Simulation summary

PbAlTeO6 (space group P-31c); r2SCAN; daylight transmission at 10 nm thickness 81 %; width of the energy range where the principal components of Re ε differ in sign 0.20 eV; average interband dielectric loss factor ε″ over the 800–2500 nm band 0.00